First-principles data

1. intermetallic Cu₅In (R32, no. 155): r²SCAN+SOC calculated band gap 0.0 eV
2. C₁₃H₁₁NO₅ (P1̄, no. 2): DFT-HSE06 calculated band gap 3.0 eV